Calculated properties

Be2Zn3Se3TeS [Cm] was studied in r2SCAN meta-GGA, where its unit cell volume (20 atoms) equals 416.2 Å³. InN was studied in optB88-vdW, where its unit cell volume (Z = 2) equals 65.17 Å³ and its volume per atom equals 16.29 Å³. Within r2SCAN meta-GGA, Si2PH [Pnma, no. 62] is found to have a unit cell volume (16 atoms) of 296.6 Å³. Within DFT (PBEsol), SnSi2Ge3 [Imm2, no. 44] is found to have a unit cell volume of 282.0 Å³ and a number of formula units Z of 2. Within r2SCAN meta-GGA, Zr2Rh5Pt [Pbam, no. 55] is found to have a unit cell volume (16 atoms) of 245.1 Å³. Within SOGGA11, CsKTe [P4/nmm, no. 129] (remark: doubtful: it relaxed to a cell whose proportions differ from the given one's by over 8%) is found to have a unit cell volume (Z = 2) of 350.2 Å³ and a volume per atom of 58.37 Å³. Within r2SCAN meta-GGA, BaPtIn2 [Cmcm, no. 63] is found to have a unit cell volume (Z = 4) of 433.4 Å³. Fe2CoPt [Immm, no. 71] was studied in DFT (PBE), where its unit cell volume (Z = 2) equals 102.6 Å³. Li7NbO6 [R3, no. 146] was studied in HSE06 hybrid DFT, where its unit cell volume (hexagonal axes, 42 atoms) equals 382.2 Å³. Within rev-vdW-DF2, CdHgV2O6 [P1, no. 1] is found to have a unit cell volume of 152.8 Å³ and a number of formula units Z of 1. NbWMoTe6 [P3m1] was studied in r2SCAN+rVV10, where its unit cell volume equals 236.0 Å³ and its number of formula units Z equals 1. Within HISS, MgCd5Zn4Sn2 [I4/mmm, no. 139] is found to have a unit cell volume of 493.6 Å³ and a number of formula units Z of 2. Within MS1, Bi2Te2Se [P21/m] is found to have a unit cell volume (10 atoms) of 333.3 Å³. Ni3Te4 [C2/m, no. 12] was studied in MACE-MPA-0 (machine-learned potential), where its unit cell volume equals 291.5 Å³ and its number of atoms in the cell equals 14. Fr2Pd3Po4 [Fmmm, no. 69] was studied in r2SCAN+rVV10, where its unit cell volume (Z = 4) equals 1265 Å³. Cs2(NO3)I [Pnma, no. 62] was studied in r2SCAN meta-GGA, where its unit cell volume (28 atoms) equals 757.7 Å³. Ir2CuGa [Fm-3m] was studied in PET-OMat-S (machine-learned potential), where its unit cell volume equals 219.1 Å³, its number of formula units Z equals 4 and its volume per atom equals 13.69 Å³. Within PET-MAD-S 1.6 (machine-learned potential), Pb5S3Se2 [Immm, no. 71] is found to have a unit cell volume (20 atoms) of 557.6 Å³. Within DFT (PBEsol), HfZr3Ir4As4 [P-43m, no. 215] is found to have a unit cell volume of 225.6 Å³ and a number of formula units Z of 1. V4Pd [Fmmm, no. 69] was studied in vdW-DF3-opt2, where its unit cell volume equals 269.4 Å³ and its number of formula units Z equals 4. Within PET-OMat-S (machine-learned potential), InScN2 [R3m, no. 160] is found to have a unit cell volume (hexagonal axes, 12 atoms) of 184.3 Å³. Within DFT (PBEsol), Sc2GaAl2N5 [R-3m, no. 166] is found to have a unit cell volume (hexagonal axes, 30 atoms) of 290.8 Å³. Sr2Hf2Pb2Bi [Cc, no. 9] was studied in AM05, where its unit cell volume equals 827.4 Å³, its number of formula units Z equals 4 and its volume per atom equals 29.55 Å³. Within r2SCAN meta-GGA, Ga3AlBSb5 [R3m, no. 160] is found to have a unit cell volume (hexagonal axes) of 805.3 Å³ and a number of atoms in the cell of 30.